Calculated properties

formula  symmetry  theory  remark  result
Zr2Ge  I4/mcm  HSE  -  unit cell volume (Z = 4) 238.8 Å³
IrCo₅Ni  No. 65  r²SCAN  doubtful  unit cell volume 318.0 Å³; number of atoms in the cell 28
KTl₂TaBr₈  No. 2  r²SCAN+rVV10  -  unit cell volume (12 atoms) 407.4 Å³
SrCaVO₄  No. 107  SevenNet-0 (machine-learned potential)  -  unit cell volume (14 atoms) 182.8 Å³; volume per atom 13.06 Å³
VCoAs  No. 62  r²SCAN  -  unit cell volume (12 atoms) 154.4 Å³; volume per atom 12.87 Å³
Hf2InN  R-3m  r²SCAN  -  unit cell volume (hexagonal axes) 201.0 Å³; number of formula units Z 3
Mg2SnGeO6  R3  GGA-PBE  -  unit cell volume (hexagonal axes, 30 atoms) 333.9 Å³
CsInF₃  No. 225  PET-MAD-S 1.6 (machine-learned potential)  -  unit cell volume (40 atoms) 827.3 Å³
GeSi5C2  Pmm2  r²SCAN  -  unit cell volume 119.0 Å³; number of formula units Z 1
Ti₈CN₃  No. 65  GGA-PBEsol  -  unit cell volume (24 atoms) 293.6 Å³
LiPd₂Sn  No. 225  r²SCAN  -  unit cell volume (Z = 4) 250.9 Å³
Mg4Te3Se  Cm  DFT-LDA  -  unit cell volume 486.7 Å³; number of formula units Z 2
FeGa₂O₄  No. 164  r²SCAN+rVV10  -  unit cell volume 77.85 Å³; number of formula units Z 1
Sn₄C₃Ge  No. 160  rev-vdW-DF2  -  unit cell volume (hexagonal axes, 24 atoms) 456.3 Å³; volume per atom 19.01 Å³
cobalt diselenide  No. 227  GGA-PBEsol  -  unit cell volume 871.9 Å³; number of formula units Z 16
defect chalcopyrite CdAl2Se4  I-4  rev-vdW-DF2  -  unit cell volume 360.4 Å³; number of atoms in the cell 14
Bi3ScO3F6  R-3  r²SCAN  -  unit cell volume (hexagonal axes, Z = 6) 1225 Å³
r-boron nitride  No. 160  optB86b-vdW  -  unit cell volume (hexagonal axes, 6 atoms) 53.16 Å³; volume per atom 8.860 Å³
Ba₄SrPbCa₂Se₆S₂  No. 1  GGA-PBEsol  -  unit cell volume 483.7 Å³; number of formula units Z 1
C15 NbCr₂  -  HSE  -  unit cell volume (Z = 8) 324.2 Å³
Ag₃P₁₁  No. 8  revTPSS  -  unit cell volume (28 atoms) 568.2 Å³
Ca₄LaRu  No. 15  r²SCAN  -  unit cell volume 891.1 Å³; number of atoms in the cell 24
SnIn  No. 12  PBE+D3(BJ)  -  unit cell volume (Z = 2) 105.8 Å³
Zr₅RuCo₄  No. 123  GGA-PBEsol  -  unit cell volume (Z = 1) 157.2 Å³